Simulation summary

| Formula | Space group | Functional | Result |
|---|---|---|---|
| KAgCo2Cl6 | C2/c | DFT-HSE06 | calculated least direct gap 3.71 eV |
| MnRuO3(SO4) | P-1 | HSE06+D3 | calculated least direct gap 1.14 eV; density 4.29 g/cm³ |